Formula  Symmetry  Functional  Remark  Result
GdN  Fm-3m  DFT-LDA  -  conventional cell volume (Z = 4) 116.8 Å³; volume per atom 14.59 Å³
LuGaAl2O6  P4/mmm  r2SCAN meta-GGA  -  unit cell volume (Z = 1) 96.30 Å³
SnSi3O8  C2/m  r2SCAN meta-GGA  -  volume of the conventional unit cell 210.7 Å³; number of formula units Z 2; volume per atom 8.780 Å³
SrLiSi3  I4mm  r2SCAN meta-GGA  -  cell volume (Z = 2) 191.9 Å³
NbBaNO2  P4mm  TM  -  cell volume (Z = 1) 72.12 Å³
Cd6TeSSe4  Cm  DFT (PBE)  -  unit cell volume 724.5 Å³; number of formula units Z 2; volume per atom 30.19 Å³
Sn2Cs2O5  C2/m  DFT (PBEsol)  -  unit cell volume (Z = 2) 356.6 Å³; volume per atom 19.81 Å³
Ru2W  I4_1/amd  DFT (PBEsol)  -  unit cell volume (Z = 8) 339.6 Å³; volume per atom 14.15 Å³
CaAs2O6  P-31m  r2SCAN+rVV10  -  unit cell volume 102.3 Å³; number of atoms in the cell 9; volume per atom 11.37 Å³
In8Mg  I4/mmm  DFT-LDA  -  cell volume V 438.5 Å³; number of formula units Z 2
VAu  I41/amd  r2SCAN meta-GGA  -  unit cell volume (Z = 4) 128.6 Å³; volume per atom 16.07 Å³
Ba3Pd2Cu  Pnma  r2SCAN meta-GGA  -  cell volume V 753.8 Å³; number of atoms in the cell 24
α-bismuth monoiodide  -  r2SCAN+D3(BJ)  -  unit cell volume (Z = 16) 1302 Å³; volume per atom 40.69 Å³
InAgPdCo  Pmmm  DFT (PBEsol)  doubtful: it relaxed to a cell whose proportions differ from the given one's by over 8%  unit cell volume 61.04 Å³; number of formula units Z 1
AlZr2La  Cmcm  r2SCAN meta-GGA  -  cell volume (16 atoms) 421.9 Å³
Al5O15P3  C2  r2SCAN meta-GGA  -  unit-cell volume (46 atoms) 587.9 Å³